Simulation summary

With DFT (PBE), we obtain for vacancy-ordered double perovskite K2TiCl6 in Fm-3m a volume of the unit cell (36 atoms) of 951.7 Å³ and a volume per atom of 26.44 Å³. Calculations on Bi12SiO20 in I23 with r2SCAN meta-GGA yield a unit cell volume of 1045 Å³, a number of formula units Z of 2 and a volume per atom of 15.83 Å³. Calculations on half-Heusler HfRhAs with DFT (PBEsol) yield a volume of the unit cell (Z = 4) of 217.4 Å³. With DFT (PBEsol), we obtain for Ti5Al in Cmmm a volume of the unit cell of 196.1 Å³ and a number of formula units Z of 2. With DFT (PBE), we obtain for LaGe2 in Fd-3m a unit-cell volume (24 atoms) of 545.5 Å³ and a volume per atom of 22.73 Å³. Calculations on Na4OBrI in I4mm with SevenNet-l3i5 (machine-learned potential) yield a unit cell volume (Z = 2) of 337.1 Å³. With BEEF-vdW, we obtain for InHCl2 in P2_1/m a volume of the unit cell of 245.9 Å³ and a number of formula units Z of 2. With DFT (PBEsol), we obtain for SrCd4 in I4/mmm a cell volume V (Z = 2) of 258.0 Å³ and a volume per atom of 25.80 Å³. With r2SCAN meta-GGA, we obtain for ordered In0.5Ga0.5Sb in Cmmm (remark: doubtful: it relaxed to a cell whose proportions differ from the given one's by over 8%) a volume of the unit cell (16 atoms) of 406.6 Å³ and a volume per atom of 25.41 Å³. With PET-MAD-S 1.6 (machine-learned potential), we obtain for ordered PdGe0.2Si0.8 in P4/mmm a volume of the unit cell of 144.8 Å³, a number of atoms in the cell of 10 and a volume per atom of 14.48 Å³. Calculations on LiNpMo2O8 in C2 with r²SCAN+U yield a unit cell volume (24 atoms) of 316.3 Å³ and a volume per atom of 13.18 Å³. Calculations on Pd4Cu2S in P4/mmm with r2SCAN meta-GGA yield a cell volume (Z = 1) of 100.2 Å³ and a volume per atom of 14.32 Å³.